Computed values

[LDA+SOC] MnNi in Cmmm (remark: doubtful): magnetization M = 0.70 μ_B/atom
[DFT-r2SCAN] Sr5In3 in P63/mcm: magnetization M = 0.00 μ_B/atom
[r²SCAN+rVV10] Bi₂CdEu in I4/mmm: magnetization M = 0.00 μ_B/atom
[r²SCAN+rVV10] Si2S5 in C2/c: magnetization M = 0.00 μ_B/atom
[DFT-r2SCAN] AgInF5 in Immm: magnetization M = 0.00 μ_B/atom
[DFT-r2SCAN] IrPtO₄ in I4₁md: magnetization M = 0.00 μ_B/atom
[r²SCAN+U] NaVSi2O6 in C2/c: magnetization M = 0.00 μ_B/atom
[DFT-HSE06] Si2BP in Pna21: magnetization M = 0.00 μ_B/atom
[DFT-r2SCAN] Rh₂CrK₃Se₆ in C2/m: magnetization M = 0.00 μ_B/atom
[DFT-r2SCAN] Mn₃Nb₂Sc in P4/mmm, external pressure of 4 GPa (remark: doubtful: the cells may be in different spin or electronic states, so their differences needn't come from the stated change): magnetization M = 1.01 μ_B/atom
[DFT-PBEsol] CuSrLiCl₃F₃ in P1 (remark: not the ground state): magnetization M = 0.13 μ_B/atom
[DFT-r2SCAN] TaCsB₂O₆ in Pmn2₁: magnetization M = 0.00 μ_B/atom
[DFT-r2SCAN] Ga₄Co₈Fe₃W in P4/mmm: magnetization M = 1.13 μ_B/atom
[r²SCAN+U] CrMnRbF₆ in P312: magnetization M = 0.89 μ_B/atom
[BLYP+U] Sn₄Ca₂Eu in Immm: magnetization M = 1.01 μ_B/atom
[DFT-r2SCAN] InSc₂S₄ in Fd3̄m: magnetization M = 0.00 μ_B/atom
[DFT-r2SCAN] In₃AgTi₂ in P4/mmm: magnetization M = 0.00 μ_B/atom
[DFT-r2SCAN] Al₈TiLa₃ in R3m: magnetization M = 0.14 μ_B/atom
[DFT-r2SCAN] β-lead orthovanadate: magnetization M = 0.00 μ_B/atom
[DFT-r2SCAN] Nb2Mn3Ge in R-3m: magnetization M = 0.00 μ_B/atom
[MN15-L] FeAgO4 in I-4, +1.6% biaxial strain in the (100) plane: magnetization M = 0.20 μ_B/atom
[DFT-PBEsol] IrFe₂(001) surface in C2/m, d_slab = 11.7 Å: magnetization M = 1.67 μ_B/atom
[vdW-DF-C09] NiIrPt in P3m1: magnetization M = 0.24 μ_B/atom
[DFT-r2SCAN] Rh₃CaO₆ in P2₁/m: magnetization M = 0.00 μ_B/atom